{"compound": "K2CuVSe4", "space_group": "Fddd", "method": "r2SCAN+rVV10", "B0 [GPa]": 24}
{"compound": "Mg3IrPd2", "space_group": "Cmmm", "method": "r2SCAN", "lightness (L*)": 82, "CIELAB red-green coordinate a*": 1, "CIE b*": 5, "C*": 5}
{"compound": "Ba3FeMo2O9", "space_group": "P4/mmm", "method": "r2SCAN", "B0 [GPa]": 166}
{"compound": "defect zinc-blende Si3P4", "method": "r2SCAN", "net spin moment [μB/atom]": 0.00}
{"compound": "CoGaGe", "space_group": "#129", "system": "+2.4% biaxial strain in the (001) plane", "method": "PBEsol", "V/N [Å3/atom]": 14.5}
{"compound": "ThTe(110) deposited on Ag2SiO3(001)", "method": "r2SCAN+rVV10 with HSE06 band edges", "remark": "this method failed a lab check: a barrier's change between two metals on one substrate", "Ec − EF at the interface [eV]": 0.166, "EF − Ev at the interface [eV]": 1.85}
{"compound": "Li2YAlSeS3", "space_group": "#6", "method": "PET-OMat-S+D3(BJ) (machine-learned potential)", "lowest zone-center optical phonon frequency (negative if imaginary) [cm⁻¹]": 81.58}
{"compound": "Ti3Co5", "space_group": "Cmmm", "system": "Hf substituting for Ti (8-fold site), 1 in 12", "method": "r2SCAN", "N(E) within ~0.4 eV of EF [states/eV per atom]": 0.593, "spin polarisation near the Fermi level [%]": 1.14, "total spin moment ms of the cell [Bohr magnetons]": 7.691, "max. atomic spin moment ms [Bohr magnetons]": 1.248}
{"compound": "Co2Ti3W(PO4)6", "space_group": "R3", "method": "r2SCAN+U", "G-modulus [GPa]": 54.3, "modulus of elasticity in tension [GPa]": 144, "Poisson ratio (ν)": 0.32, "theoretical density [g/cm³]": 3.79, "bulk modulus B [GPa]": 134, "universal anisotropy index A^U": 0.13}
{"compound": "Mg4CuS5", "space_group": "#71", "method": "r2SCAN", "V/N [Å3/atom]": 17.0}
{"compound": "gamma-NaAlO2", "system": "at 300 K", "method": "r2SCAN", "upper cut-off frequency enclosing 50% of the integrated spectral thermal conductivity κ(ω) [cm⁻¹]": 64, "upper cut-off frequency enclosing 90% of the integrated spectral thermal conductivity κ(ω) [cm⁻¹]": 292}
{"compound": "GaAl(BO3)2", "space_group": "#148", "method": "r2SCAN", "remark": "without LO-TO splitting", "highest Γ-point phonon frequency [cm⁻¹]": 1263}
{"compound": "Ba2TaO4", "space_group": "#139", "method": "r2SCAN", "G-modulus [GPa]": 57, "modulus of elasticity in tension [GPa]": 149}
{"compound": "Zr3Al4C6", "space_group": "R-3m", "method": "r2SCAN with spin–orbit coupling", "remark": "The undoped crystal's own electrons and holes change the coefficient by 10 μV/K or more up to 10²¹ per cm³ at 300 K, up to 10²¹ at 600 K and up to 10²¹ at 900 K, and the second set's often at heavier doping and lower temperature too. Those values hang on the overlap, and on giving electrons and holes the same relaxation time. r2SCAN can close a real gap. HSE06 gives these bands no gap", "σa/τ (undoped, 300 K) [×10¹⁸ per Ω m s]": 190, "σa/τ (undoped, 600 K) [×10¹⁸ per Ω m s]": 200, "σa/τ (undoped, 900 K) [×10¹⁸ per Ω m s]": 200, "σc/τ (undoped, 300 K) [×10¹⁸ per Ω m s]": 15, "σc/τ (undoped, 600 K) [×10¹⁸ per Ω m s]": 16, "σc/τ (undoped, 900 K) [×10¹⁸ per Ω m s]": 17}
{"compound": "Ba2TiSe4", "space_group": "#139", "method": "PET-OMat-S (machine-learned potential)", "elastic constant C44 [GPa]": 16.24, "Poisson's ratio (Hill)": 0.299, "polycrystalline longitudinal sound velocity [km s⁻¹]": 3.827, "transverse sound velocity vt of the polycrystalline aggregate [km s⁻¹]": 2.049, "Debye temperature from elastic constants [K]": 220.2}
{"compound": "LaPtO3", "space_group": "#57", "method": "HSE06", "calculated band-gap energy [eV]": 1.00}